First-principles data

When C12H16N2O4 in P-1 is calculated with r2SCAN+rVV10, the electron occupation of the 2p subshell per nitrogen atom is 2.7 and the mean energy of the filled nitrogen 2p states measured from the valence band edge is -6.61 eV.
When TaPCl10 in P-1 is calculated with r2SCAN+rVV10, the electron occupation of the 5d subshell per tantalum atom is 3.2, the electron occupation of the 3p subshell per phosphorus atom is 2.5, the electron occupation of the 3p subshell per chlorine atom is 5.3 and the mean energy of the filled chlorine 3p states measured from the valence band edge is -2.23 eV.
When SrCu3Ga2 in Cmcm is calculated with r²SCAN, the electron occupation of the 3d subshell per copper atom is 9.7, the occupied Cu 3d band centre relative to EF is -3.27 eV, the electron occupation of the 4s subshell per gallium atom is 1.2, the occupied Ga 4s band centre relative to EF is -6.98 eV, the electron occupation of the 4p subshell per gallium atom is 2.9 and the occupied Ga 4p band centre relative to EF is -3.26 eV.
When Sn5Zn6Sr3 in Pmmn, no. 59 is calculated with r²SCAN, the electron occupation of the 3d subshell per zinc atom is 10, the occupied Zn 3d band centre relative to EF is -7.66 eV, the electron occupation of the 5s subshell per tin atom is 1.7, the occupied Sn 5s band centre relative to EF is -7.42 eV, the electron occupation of the 5p subshell per tin atom is 3.8 and the occupied Sn 5p band centre relative to EF is -2.44 eV.
We ran r2SCAN+rVV10 on Np2UCs3Se6 in C2/m, no. 12 and found that its electron occupation of the 5f subshell per neptunium atom is 4.2, its mean energy of the filled neptunium 5f states measured from the valence band edge is -1.08 eV, its electron occupation of the 4p subshell per selenium atom is 4.8 and its mean energy of the filled selenium 4p states measured from the valence band edge is -3.23 eV.
When MgLi2GeBr6 in R3, no. 146 is calculated with r2SCAN+rVV10, the electron occupation of the 4s subshell per germanium atom is 2.0, the mean energy of the filled germanium 4s states measured from the valence band edge is -5.90 eV, the electron occupation of the 4p subshell per germanium atom is 1.6, the electron occupation of the 4p subshell per bromine atom is 5.6 and the mean energy of the filled bromine 4p states measured from the valence band edge is -2.04 eV.
When Pt15MnMg4 in P4/mmm, no. 123 is calculated with r²SCAN, the electron occupation of the 3d subshell per manganese atom is 5.5, the occupied Mn 3d band centre relative to EF is -2.91 eV, the electron occupation of the 5d subshell per platinum atom is 9.1 and the occupied Pt 5d band centre relative to EF is -3.37 eV.
We ran r²SCAN on Sn7Fe2La3 in Cmmm, no. 65 and found that its electron occupation of the 5d subshell per lanthanum atom is 2.2, its occupied La 5d band centre relative to EF is -2.42 eV, its electron occupation of the 4f subshell per lanthanum atom is 0.2, its occupied La 4f band centre relative to EF is -1.37 eV, its electron occupation of the 3d subshell per iron atom is 6.8 and its occupied Fe 3d band centre relative to EF is -2.55 eV.
When TiMnLiO4 in C2/c, no. 15 is calculated with r2SCAN+U, the electron occupation of the 3d subshell per manganese atom is 4.9, the mean energy of the filled manganese 3d states measured from the valence band edge is -3.84 eV, the electron occupation of the 3d subshell per titanium atom is 1.9, the mean energy of the filled titanium 3d states measured from the valence band edge is -4.51 eV, the electron occupation of the 2p subshell per oxygen atom is 5.0 and the mean energy of the filled oxygen 2p states measured from the valence band edge is -3.66 eV.
When Tl2Cd3F8 in C2/m is calculated with r²SCAN, the electron occupation of the 6s subshell per thallium atom is 1.9, the mean energy of the filled thallium 6s states measured from the valence band edge is -1.83 eV, the electron occupation of the 6p subshell per thallium atom is 0.4, the mean energy of the filled thallium 6p states measured from the valence band edge is -2.58 eV, the electron occupation of the 4d subshell per cadmium atom is 9.9 and the mean energy of the filled cadmium 4d states measured from the valence band edge is -5.85 eV.
We ran r²SCAN on Pa2RhC2 in I4/mmm and found that its electron occupation of the 6d subshell per protactinium atom is 2.7, its electron occupation of the 5f subshell per protactinium atom is 1.5, its occupied Pa 5f band centre relative to EF is -1.99 eV, its electron occupation of the 4d subshell per rhodium atom is 8.1, its occupied Rh 4d band centre relative to EF is -2.93 eV and its electron occupation of the 2p subshell per carbon atom is 2.9.
When Sn3Lu5 in P63/mcm, no. 193 is calculated with r²SCAN, the electron occupation of the 5p subshell per tin atom is 3.1 and the occupied Sn 5p band centre relative to EF is -2.47 eV.
When C11H16N2O4S in P21, no. 4 is calculated with r2SCAN+rVV10, the electron occupation of the 2p subshell per nitrogen atom is 3.9, the mean energy of the filled nitrogen 2p states measured from the valence band edge is -6.61 eV, the electron occupation of the 3p subshell per sulfur atom is 4.0 and the mean energy of the filled sulfur 3p states measured from the valence band edge is -2.23 eV.
When SnRh2SrP in P4/nmm, no. 129 is calculated with r²SCAN, the electron occupation of the 4d subshell per rhodium atom is 8.5, the occupied Rh 4d band centre relative to EF is -2.76 eV, the electron occupation of the 5s subshell per tin atom is 1.4, the occupied Sn 5s band centre relative to EF is -7.95 eV, the electron occupation of the 5p subshell per tin atom is 2.8 and the occupied Sn 5p band centre relative to EF is -3.47 eV.
We ran r²SCAN on VAgF6 in C2/m, no. 12 and found that its electron occupation of the 4d subshell per silver atom is 9.8, its mean energy of the filled silver 4d states measured from the valence band edge is -0.75 eV, its electron occupation of the 3d subshell per vanadium atom is 2.6, its mean energy of the filled vanadium 3d states measured from the valence band edge is -5.75 eV, its electron occupation of the 2p subshell per fluorine atom is 5.5 and its mean energy of the filled fluorine 2p states measured from the valence band edge is -4.17 eV.
When FeBa2O3Br in P4/nmm, no. 129 is calculated with r2SCAN+U+rVV10, the electron occupation of the 5p subshell per barium atom is 5.9, the mean energy of the filled barium 5p states measured from the valence band edge is -10.75 eV, the electron occupation of the 3d subshell per iron atom is 5.8, the mean energy of the filled iron 3d states measured from the valence band edge is -5.17 eV, the electron occupation of the 2p subshell per oxygen atom is 5.3 and the mean energy of the filled oxygen 2p states measured from the valence band edge is -1.73 eV.
We ran r²SCAN on Cu2MgSc in Fm-3m, no. 225 and found that its electron occupation of the 3d subshell per scandium atom is 2.2, its occupied Sc 3d band centre relative to EF is -1.83 eV, its electron occupation of the 3d subshell per copper atom is 9.7 and its occupied Cu 3d band centre relative to EF is -3.20 eV.
When WTlH2Cl8 in P-1, no. 2 is calculated with r2SCAN+U+rVV10, the electron occupation of the 6s subshell per thallium atom is 2.0, the mean energy of the filled thallium 6s states measured from the valence band edge is -3.56 eV, the electron occupation of the 6p subshell per thallium atom is 0.7, the electron occupation of the 5d subshell per tungsten atom is 4.1, the electron occupation of the 1s subshell per hydrogen atom is 0.4 and the mean energy of the filled hydrogen 1s states measured from the valence band edge is -5.91 eV.
When SrY2S4 in I-42d is calculated with r²SCAN, the electron occupation of the 4d subshell per yttrium atom is 1.8, the electron occupation of the 3p subshell per sulfur atom is 4.9 and the mean energy of the filled sulfur 3p states measured from the valence band edge is -1.97 eV.
We ran r²SCAN on GdLa2SbO7 in Imma, no. 74 and found that its electron occupation of the 2p subshell per oxygen atom is 4.9 and its mean energy of the filled oxygen 2p states measured from the valence band edge is -1.97 eV.
When TlRuHF6 in P1, no. 1 is calculated with r²SCAN, the electron occupation of the 1s subshell per hydrogen atom is 0.3, the mean energy of the filled hydrogen 1s states measured from the valence band edge is -9.55 eV, the electron occupation of the 2p subshell per fluorine atom is 5.5 and the mean energy of the filled fluorine 2p states measured from the valence band edge is -4.79 eV.
We ran r2SCAN+rVV10 on HfCsPS5 in P-1, no. 2 and found that its electron occupation of the 5p subshell per cesium atom is 6.0, its mean energy of the filled cesium 5p states measured from the valence band edge is -7.24 eV, its electron occupation of the 5d subshell per hafnium atom is 2.6, its electron occupation of the 3p subshell per phosphorus atom is 2.8, its electron occupation of the 3p subshell per sulfur atom is 4.6 and its mean energy of the filled sulfur 3p states measured from the valence band edge is -2.04 eV.
When alpha-Cu7PSe6 is calculated with r²SCAN, the electron occupation of the 3d subshell per copper atom is 9.8, the mean energy of the filled copper 3d states measured from the valence band edge is -2.11 eV, the electron occupation of the 3p subshell per phosphorus atom is 3.0, the electron occupation of the 4p subshell per selenium atom is 4.7 and the mean energy of the filled selenium 4p states measured from the valence band edge is -4.07 eV.
We ran r2SCAN+U on UP2O7 in P1, no. 1 and found that its electron occupation of the 2p subshell per oxygen atom is 4.9 and its mean energy of the filled oxygen 2p states measured from the valence band edge is -4.56 eV.